DFT results

Within MACE-MPA-0 (machine-learned potential), C5Ge5SiSn (Pm) is found to have a cell volume V of 174.3 Å³, a number of atoms in the cell of 12 and a volume per atom of 14.52 Å³.
CoNiAl2 (P4/mmm) was studied in DFT (r2SCAN), where its cell volume V equals 46.64 Å³ and its number of atoms in the cell equals 4.
Within MACE-MPA-0 (machine-learned potential), FeMgO2 (R-3m) is found to have a cell volume V (hexagonal axes, 12 atoms) of 124.1 Å³.
BRe3 (Cmcm) was studied in DFT (r2SCAN), where its cell volume V equals 196.8 Å³, its number of atoms in the cell equals 16 and its volume per atom equals 12.30 Å³.
SbNbO4 (Cmmm) was studied in PET-OMat-S (machine-learned potential), where its cell volume V equals 166.9 Å³, its number of formula units Z equals 2 and its volume per atom equals 13.91 Å³.
Be3HgO4 (I-42m) was studied in r2SCAN+rVV10, where its cell volume V equals 142.6 Å³, its number of formula units Z equals 2 and its volume per atom equals 8.912 Å³.
Within PET-MAD-S 1.6 (machine-learned potential), Hg2MgS5SeZn3 (Cm) is found to have a cell volume V (Z = 2) of 542.8 Å³.
Within hybrid DFT (HSE06), I5Na4Tl (Immm) is found to have a cell volume V of 732.3 Å³, a number of formula units Z of 2 and a volume per atom of 36.61 Å³.
F2Ga2O10S3 (Cm) was studied in r2SCAN+rVV10, where its cell volume V equals 464.8 Å³ and its number of atoms in the cell equals 34.
Within DFT (r2SCAN), mullite-type Bi2Ga4O9 is found to have a cell volume V (Z = 2) of 390.9 Å³.
Within r2SCAN+U, MnO4V (C2/c) is found to have a cell volume V (24 atoms) of 292.1 Å³.
Li2CdCl4 (C2) was studied in r2SCAN+rVV10, where its cell volume V (Z = 4) equals 607.6 Å³.
AlAs2In (Amm2) was studied in DFT-PBEsol, where its cell volume V equals 163.8 Å³ and its number of atoms in the cell equals 8.
Al10Ba7 (R-3m) was studied in DFT-PBE, where its cell volume V (hexagonal axes, Z = 3) equals 1563 Å³ and its volume per atom equals 30.65 Å³.
Within DFT (r2SCAN), Al4GaGeSb4 (I-4) is found to have a cell volume V (20 atoms) of 561.6 Å³ and a volume per atom of 28.08 Å³.
BaV13O18 (P1) was studied in r2SCAN+U, where its cell volume V (Z = 1) equals 345.9 Å³ and its volume per atom equals 10.81 Å³.